| Formula | Symmetry | Theory | Result |
|---|---|---|---|
| Pd2AgSn | No. 225 | r²SCAN | cell volume (16 atoms) 267.3 Å³ |
| Na3DyBi2S6 | No. 12 | r²SCAN | cell volume (24 atoms) 563.0 Å³ |
| alpha-titanium | - | WC | cell volume (2 atoms) 33.60 Å³; volume per atom 16.80 Å³ |
| La4In5Te13 | No. 55 | GGA-PBEsol | cell volume 1425 Å³; number of atoms in the cell 44; volume per atom 32.39 Å³ |
| BeF2 (beryllium difluoride) | No. 44 | GGA-PBE | cell volume (30 atoms) 613.5 Å³ |
| MgZnTeSe | No. 156 | HSE | cell volume 333.4 Å³; number of formula units Z 3; volume per atom 27.78 Å³ |
| ZrTaAl | No. 194 | mBEEF | cell volume 109.1 Å³; number of atoms in the cell 6 |
| Rb2Cr2Ni2O7 | No. 162 | PBE+U | cell volume (Z = 1) 170.2 Å³ |
| Ru4AuAl5 | P4/mmm | PET-OMat-S (machine-learned potential) | cell volume (10 atoms) 140.5 Å³; volume per atom 14.05 Å³ |
| Y3PSe2 | No. 164 | GGA-PBEsol | cell volume 136.3 Å³; number of atoms in the cell 6 |
| RhH2 | Fm-3m | r²SCAN | cell volume (Z = 4) 81.00 Å³ |
| LaZn9Al2 | I41/amd | DFT-LDA | cell volume 736.8 Å³; number of formula units Z 4 |